DFT results

HSE06 with spin–orbit coupling predicts that conduction-band electrons in Ag2HgGeS4 (space group I-42m) has a Seebeck coefficient at 900 K (doping 1e+18 per cm³) of -409 μV/K, a Seebeck coefficient at 900 K (doping 1e+19 per cm³) of -220 μV/K and a Seebeck coefficient at 900 K (doping 1e+20 per cm³) of -82 μV/K.
HSE06 with spin–orbit coupling gives conduction-band electrons in Ba2MgBiSb (space group Cmc21) a Seebeck coefficient at 900 K (doping 1e+18 per cm³) of -482 μV/K, a Seebeck coefficient at 900 K (doping 1e+19 per cm³) of -354 μV/K, a Seebeck coefficient at 900 K (doping 1e+20 per cm³) of -174 μV/K and a Seebeck coefficient at 900 K (doping 1e+21 per cm³) of -69 μV/K.
HSE06 with spin–orbit coupling predicts that conduction-band electrons in TeSe2 (space group R-3m) has a Seebeck coefficient at 900 K (doping 1e+18 per cm³) of -80 μV/K, a Seebeck coefficient at 900 K (doping 1e+19 per cm³) of -153 μV/K and a Seebeck coefficient at 900 K (doping 1e+20 per cm³) of -124 μV/K.
HSE06 with spin–orbit coupling predicts that holes in the valence band of CaMgGeO4 (space group Pnma) has a Seebeck coefficient at 900 K (doping 1e+18 per cm³) of 843 μV/K, a Seebeck coefficient at 900 K (doping 1e+19 per cm³) of 645 μV/K, a Seebeck coefficient at 900 K (doping 1e+20 per cm³) of 447 μV/K and a Seebeck coefficient at 900 K (doping 1e+21 per cm³) of 250 μV/K.
r2SCAN with spin–orbit coupling gives electrons in PbC10N2H8Br2 (space group C2/m) a Seebeck coefficient at 900 K (doping 1e+18 per cm³) of -716 μV/K, a Seebeck coefficient at 900 K (doping 1e+19 per cm³) of -517 μV/K, a Seebeck coefficient at 900 K (doping 1e+20 per cm³) of -318 μV/K and a Seebeck coefficient at 900 K (doping 1e+21 per cm³) of -113 μV/K.
r2SCAN with spin–orbit coupling predicts that holes in the valence band of Bi2Ge3Se6 (space group R3m) (remark: The undoped crystal's own electrons and holes change the coefficient by 10 μV/K or more up to 10²⁰ per cm³ at 300 K, up to 10²¹ at 600 K and up to 10²¹ at 900 K, and the second set's often at heavier doping and lower temperature too. Those values, of which some even have their sign reversed, hang on the overlap, and on giving electrons and holes the same relaxation time. r2SCAN can close a real gap. HSE06 gives these bands no gap) has a Seebeck coefficient at 900 K (doping 1e+18 per cm³) of -10 μV/K, a Seebeck coefficient at 900 K (doping 1e+19 per cm³) of -10 μV/K and a Seebeck coefficient at 900 K (doping 1e+21 per cm³) of 7 μV/K.
r2SCAN with spin–orbit coupling gives holes in the valence band of hexagonal Na3Sb (remark: The undoped crystal's own electrons and holes change the coefficient by 10 μV/K or more up to 10¹⁸ per cm³ at 900 K, and the second set's often at heavier doping and lower temperature too. Those values hang on the gap, and on giving electrons and holes the same relaxation time. r2SCAN usually makes a gap too narrow. HSE06 gives these bands a gap of 0.85 eV) a Seebeck coefficient at 900 K (doping 1e+18 per cm³) of 442 μV/K, a Seebeck coefficient at 900 K (doping 1e+19 per cm³) of 508 μV/K, a Seebeck coefficient at 900 K (doping 1e+20 per cm³) of 319 μV/K and a Seebeck coefficient at 900 K (doping 1e+21 per cm³) of 154 μV/K.
r2SCAN with spin–orbit coupling gives conduction-band electrons in 1:2 ordered perovskite Ba3CaTa2O9 a Seebeck coefficient at 900 K (doping 1e+18 per cm³) of -725 μV/K, a Seebeck coefficient at 900 K (doping 1e+19 per cm³) of -528 μV/K, a Seebeck coefficient at 900 K (doping 1e+20 per cm³) of -336 μV/K and a Seebeck coefficient at 900 K (doping 1e+21 per cm³) of -163 μV/K.
r2SCAN with spin–orbit coupling predicts that holes in S (space group P3221) has a Seebeck coefficient at 900 K (doping 1e+18 per cm³) of 769 μV/K, a Seebeck coefficient at 900 K (doping 1e+19 per cm³) of 570 μV/K, a Seebeck coefficient at 900 K (doping 1e+20 per cm³) of 373 μV/K and a Seebeck coefficient at 900 K (doping 1e+21 per cm³) of 180 μV/K.
HSE06 with spin–orbit coupling gives holes in the valence band of Ca10(PO4)6Se (space group P-3) (remark: The holes are so heavy that they may hop rather than move in bands, which the calculation assumes) a Seebeck coefficient at 900 K (doping 1e+18 per cm³) of 732 μV/K, a Seebeck coefficient at 900 K (doping 1e+19 per cm³) of 534 μV/K, a Seebeck coefficient at 900 K (doping 1e+20 per cm³) of 334 μV/K and a Seebeck coefficient at 900 K (doping 1e+21 per cm³) of 127 μV/K.
r2SCAN with spin–orbit coupling predicts that conduction-band electrons in CuCd2InS4 (space group I-42m) (remark: The undoped crystal's own electrons and holes change the coefficient by 10 μV/K or more up to 10¹⁸ per cm³ at 900 K, and the second set's often at heavier doping and lower temperature too. Those values hang on the gap, and on giving electrons and holes the same relaxation time. r2SCAN usually makes a gap too narrow. HSE06 gives these bands a gap of 1.47 eV) has a Seebeck coefficient at 900 K (doping 1e+18 per cm³) of -279 μV/K, a Seebeck coefficient at 900 K (doping 1e+19 per cm³) of -194 μV/K and a Seebeck coefficient at 900 K (doping 1e+20 per cm³) of -75 μV/K.
r2SCAN with spin–orbit coupling gives conduction-band electrons in double perovskite Ba2YTaO6 (space group Fm-3m) a Seebeck coefficient at 900 K (doping 1e+18 per cm³) of -737 μV/K, a Seebeck coefficient at 900 K (doping 1e+19 per cm³) of -539 μV/K, a Seebeck coefficient at 900 K (doping 1e+20 per cm³) of -343 μV/K and a Seebeck coefficient at 900 K (doping 1e+21 per cm³) of -162 μV/K.